Task: estimate the HSE result for a neutral Sn-on-C antisite in Ti3SnC [Cmcm] (30-atom cell, from the pure elements) (remark: doubtful: it includes the strain energy of another functional's geometry).
Answer: E_f 6.5 eV

Task: estimate the GGA-PBEsol result for the neutral point defect Ni_Au in trigonal Ni7Au2 [P-31m, #162] (27-atom cell, Au-rich).
Answer: E_f -0.6 eV

Q: What does r2SCAN+SOC give for the neutral point defect Va_Au (next to 5 In and 1 Sb) in tetragonal Au4In3Sb [I4/mmm, #139] (32-atom cell, from the pure elements) (remark: doubtful: it includes the strain energy of another functional's geometry)?
A: The E_f is 0.7 eV.

Q: What does MS2 give for the neutral point defect Sn_Pb (site 2 of 3) in tetragonal Pb3SnSe2Te2 [P4mm, #99] (32-atom cell, from the pure elements) (remark: doubtful: it includes the strain energy of another functional's geometry)?
A: The E_f is 0.3 eV.

Q: What does HSE give for the neutral point defect C_i in hexagonal TiCrIr6 [P-6m2, #187] (24-atom cell, from the pure elements) (remark: doubtful: it includes the strain energy of another functional's geometry)?
A: The E_f is 1.8 eV.

Task: estimate the PET-MAD-S 1.6 (machine-learned potential) result for a neutral Al-on-Ag antisite in Ti2AgAl3 [P3m1] (24-atom cell, from the pure elements).
Answer: E_f 0.2 eV

Q: What does BEEF-vdW give for a neutral Au-on-Ca antisite in CaAuAl [Pnma] (24-atom cell, from the pure elements) (remark: doubtful: it includes the strain energy of another functional's geometry)?
A: The E_f is 1.1 eV.

Q: What does r²SCAN give for a neutral Sb vacancy (site 3 of 5) in In3Ga4As2Sb5 [P1] (28-atom cell, from the pure elements)?
A: The E_f is 3.1 eV.

Q: What does OFR2 give for the neutral point defect In_Te in orthorhombic In2STe2 [Fdd2, #43] (30-atom cell, from the pure elements) (remark: doubtful: it includes the strain energy of another functional's geometry)?
A: The E_f is 1.4 eV.

Task: estimate the PET-OMat-S+D3(BJ) (machine-learned potential) result for the neutral point defect I_Cl in trigonal Y2H2ClI3 [P3m1, #156] (32-atom cell, from the pure elements).
Answer: E_f 1.1 eV

Q: What does HSE give for the neutral point defect Va_S (site 3 of 3) in trigonal NbW2S3Se3 [P3m1, #156] (36-atom cell, from the pure elements) (remark: doubtful: it includes the strain energy of another functional's geometry)?
A: The E_f is 3.6 eV.

Q: What does r²SCAN give for the neutral point defect Va_Cu in tetragonal Cu2BeSnTe4 [I-4, #82] (Cu-rich)?
A: The E_f is 0.2 eV.

Task: estimate the r²SCAN result for the neutral point defect Va_N (next to 1 Ga and 3 In) in rhombohedral In2Ga2N3As [R3m, #160] (32-atom cell, from the pure elements).
Answer: E_f 2.1 eV

Task: estimate the r2SCAN+D3(BJ) result for the neutral point defect Va_Sb (site 4 of 4) in triclinic In5AlAs2Sb4 [P1, #1] (36-atom cell, from the pure elements) (remark: doubtful).
Answer: E_f 3.0 eV

Q: What does MACE-MPA-0 (machine-learned potential) give for a neutral Sc interstitial in Y6ScInN8 [P2/m] (32-atom cell, from the pure elements)?
A: The E_f is 4.3 eV.

Task: estimate the r2SCAN+rVV10 result for the neutral point defect Va_Be in tetragonal Cd3BeTe4 [I-42m, #121] (Be-rich).
Answer: E_f 2.4 eV

Task: estimate the r²SCAN result for the neutral point defect Va_P in luzonite-type InGa3P4 (P-rich).
Answer: E_f 3.3 eV

Task: estimate the r2SCAN+rVV10 result for the neutral point defect Va_Sr in orthorhombic SrBiAs [Cmcm, #63] (30-atom cell, from the pure elements).
Answer: E_f 3.8 eV

Q: What does DFT-LDA give for the neutral point defect C_i in cubic YZr3N4 [Pm-3m, #221] (32-atom cell, from the pure elements) (remark: doubtful: it includes the strain energy of another functional's geometry)?
A: The E_f is 3.7 eV.

Task: estimate the BLYP result for the neutral point defect Te_Zn in monoclinic K2ZnTe2 [C2/c, #15] (30-atom cell, from the pure elements) (remark: doubtful: it includes the strain energy of another functional's geometry).
Answer: E_f 2.4 eV

Q: What does r²SCAN give for the neutral point defect Va_B in orthorhombic Ti4BN2 [Cmcm, #63] (42-atom cell, from the pure elements)?
A: The E_f is 2.0 eV.

Task: estimate the DFT-LDA result for the neutral point defect Va_S (site 1 of 3) in trigonal Sn4S3Se2Te3 [P3m1, #156] (36-atom cell, from the pure elements) (remark: doubtful: it includes the strain energy of another functional's geometry).
Answer: E_f 0.9 eV

Q: What does PET-OMat-S (machine-learned potential) give for the neutral point defect Ga_Ge in trigonal La3FeGa3Ge2 [P31m, #157] (27-atom cell, from the pure elements)?
A: The E_f is 0.5 eV.

Task: estimate the MS-PBEl result for a neutral O interstitial in Zn4HfSnO8 [P2/m] (28-atom cell, from the pure elements) (remark: doubtful: it includes the strain energy of another functional's geometry).
Answer: E_f 1.5 eV

Q: What does r²SCAN give for the neutral point defect Va_Y in monoclinic Y2Sc2In3N7 [C2/m, #12] (42-atom cell, from the pure elements)?
A: The E_f is 8.8 eV.

Q: What does BEEF-vdW give for the neutral point defect Va_Ir (site 2 of 3) in tetragonal Sr2Ir4InGe3 [P-4m2, #115] (30-atom cell, from the pure elements) (remark: doubtful: it includes the strain energy of another functional's geometry)?
A: The E_f is 1.1 eV.

Task: estimate the r²SCAN result for the neutral point defect Va_S in tetragonal Sc5SiS4 [I4/m, #87] (S-rich).
Answer: E_f 4.5 eV

Task: estimate the r²SCAN result for the neutral point defect Va_F (site 3 of 3) in a sheet of MgSb2F8 (33-atom cell, from the pure elements).
Answer: E_f 4.9 eV

Q: What does rVV10 give for the neutral point defect Ta_Hf in trigonal HfTaSSe3 [P3m1, #156] (24-atom cell, from the pure elements)?
A: The E_f is 1.6 eV.

Q: What does GGA-PBEsol give for the neutral point defect Va_La (next to 3 S and 3 Se) in trigonal La3Se2S [P-3m1, #164] (24-atom cell, from the pure elements)?
A: The E_f is 2.5 eV.

Task: estimate the HSE result for the neutral point defect Cu_Zn in cubic Cu7Zn [Fm-3m, #225] (32-atom cell, Cu-rich) (remark: doubtful: it includes the strain energy of another functional's geometry).
Answer: E_f 0.0 eV

Q: What does HSE give for the neutral point defect Va_Zr in a sheet of ZrSnS4 (36-atom cell, from the pure elements)?
A: The E_f is 7.2 eV.